formula & symmetry & system & functional & remark & theoretical bandgap [eV] & observed \\
\hline
LiAlSiGeO6 & P2 & -0.5% biaxial strain in the (010) plane & GW (G0W0@HSE06) & - & 8.00 & - \\
monoclinic CNRb & - & under 0.5 GPa pressure & SOGGA & - & 5.08 & - \\
monoclinic AlAu$_{3}$Mn & No. 11 & - & HISS & - & 0.00 & - \\
monoclinic Au$_{2}$Pd$_{8}$Te(1 0 0) surface & No. 12 & 20.6 Å thick & r²SCAN+SOC & - & 0.00 & - \\
monoclinic Se$_{3}$TaTeW & No. 6 & - & HSE06 & - & 0.47 & - \\
trigonal Bi$_{2}$Pb$_{2}$SSe$_{4}$ & No. 164 & - & HSE06+D3 & without spin-orbit coupling & 0.71 & - \\
cubic GeNi$_{6}$Sc$_{12}$ & No. 204 & - & r²SCAN & - & 0.00 & - \\
orthorhombic MoTaW$_{5}$ & No. 42 & - & HSE06 & - & 0.00 & - \\
orthorhombic Ir$_{3}$Pt$_{3}$Ti$_{2}$ & No. 47 & - & r²SCAN & - & 0.00 & - \\
CaMg2As2 & P-3m1 & - & GW (G0W0@r²SCAN) & - & 2.49 & - \\
tetragonal STeZn$_{2}$ & No. 115 & - & HSE06 & - & 1.93 & ZnS0.5Te0.5 (alloy): band gap = 2.36 eV \\
cubic AlFe$_{2}$Mn & No. 225 & using the MnFe$_{2}$Ga cell parameters & r²SCAN & - & 0.00 & - \\
monoclinic GeIrTe$_{4}$ & No. 12 & - & r²SCAN+rVV10 & - & 0.00 & - \\
monoclinic Au$_{2}$Ga$_{5}$(0 0 1) surface & No. 15 & 12.3 Å thick & HSE06 & - & 0.00 & - \\
tetragonal NaNbO$_{6}$W & No. 113 & under biaxial strain of -0.5% in the (001) plane & DD-RSH-CAM & - & 4.95 & - \\
Ba4PdBi2Sb2 & C2/m & - & r²SCAN+rVV10 & - & 0.20 & - \\
Al & Fm-3m & -2.4% uniaxial strain along [111] & HSE06 & - & 0.00 & unstrained Al (Fm-3m): band gap = 0 eV (a metal, no gap) \\
trigonal Cl$_{6}$CsIrSr & No. 149 & - & HSE06 & - & 3.83 & - \\
tetragonal As$_{2}$BaCrCu & No. 119 & ↑↑↓ & HISS & - & 0.00 & - \\
monoclinic NpO$_{5}$RbTi & No. 15 & - & HSE06 & - & 2.73 & - \\
orthorhombic CsErTe$_{3}$Zn & No. 63 & using the r2SCAN-rVV10 relaxed structure & r²SCAN+U, with Er³⁺ and U = 5 eV & - & 1.64 & band gap = 2.12 eV (orthorhombic, approximate) \\
tetragonal AgAl$_{2}$Ti & No. 99 & - & HSEsol & - & 0.00 & - \\
monoclinic LaO$_{4}$P & No. 14 & - & HSEsol & - & 7.56 & band gap = 8.7 eV \\
graphitic OZn & - & - & sX-LDA & - & 2.83 & OZn (phase not stated): band gap = 3.4 eV (Zn-excess phosphor) \\
orthorhombic Cl$_{2}$F$_{2}$K$_{2}$Sn & No. 62 & - & r²SCAN+rVV10 & - & 4.42 & - \\
SSeTi & - & free-standing 2D crystal, uniaxial strain of +2% in the sheet plane, transverse to the shortest primitive vector & HSE06 & doubtful: the step to a band edge, which was taken from another method's bands, may not hold here & 0.00 & - \\
monoclinic C$_{4}$Cl$_{4}$N$_{8}$O$_{8}$ & No. 14 & - & HSE06 & - & 2.60 & - \\
cubic AgW$_{3}$ & No. 221 & - & HSE06 & - & 0.00 & - \\
monoclinic Bi$_{2}$InO$_{6}$Y & No. 14 & - & r²SCAN & - & 3.35 & - \\
monoclinic Cs$_{3}$HoSe$_{6}$Y$_{2}$ & No. 12 & - & HSE06 & 4f levels left out & 2.61 & - \\
hexagonal AsN$_{3}$Zr$_{4}$ & No. 194 & - & HSE06 & - & 0.00 & - \\
monoclinic CrH$_{8}$N$_{2}$O$_{4}$ & No. 12 & - & r²SCAN+rVV10 & - & 3.18 & - \\